[r²SCAN] Y₃Ni₂PdIn₃ (space group P6̄2m): n(In 5s) per atom summed over filled states = 1.1, centroid of the occupied In 5s PDOS (E_F = 0) = -5.88 eV, n(In 5p) per atom summed over filled states = 2.3, centroid of the occupied In 5p PDOS (E_F = 0) = -2.30 eV
[r²SCAN] ScZrPt₆ (space group P4/mmm): n(Sc 3d) per atom summed over filled states = 1.8, centroid of the occupied Sc 3d PDOS (E_F = 0) = -3.19 eV, n(Zr 4d) per atom summed over filled states = 2.9, centroid of the occupied Zr 4d PDOS (E_F = 0) = -3.73 eV, n(Pt 5d) per atom summed over filled states = 9.0, centroid of the occupied Pt 5d PDOS (E_F = 0) = -3.49 eV
[r²SCAN] HfPd6Sb (space group P4/mmm): n(Hf 5d) per atom summed over filled states = 2.7, centroid of the occupied Hf 5d PDOS (E_F = 0) = -3.49 eV, n(Pd 4d) per atom summed over filled states = 9.3, centroid of the occupied Pd 4d PDOS (E_F = 0) = -3.27 eV, n(Sb 5s) per atom summed over filled states = 1.6, centroid of the occupied Sb 5s PDOS (E_F = 0) = -10.15 eV
[r²SCAN] BaPd₂H₄ (space group I4₁/a): n(Ba 5p) per atom summed over filled states = 6.0, centroid of the occupied Ba 5p PDOS (E_F = 0) = -14.31 eV, n(Pd 4d) per atom summed over filled states = 9.3, centroid of the occupied Pd 4d PDOS (E_F = 0) = -3.26 eV, n(H 1s) per atom summed over filled states = 1.2, centroid of the occupied H 1s PDOS (E_F = 0) = -5.82 eV